Simulation summary

PET-MAD-S 1.6 (machine-learned potential) run on hexagonal Mg4TeO3 (P63mc) finished: cell volume V = 255.7 Å³, number of atoms in the cell = 16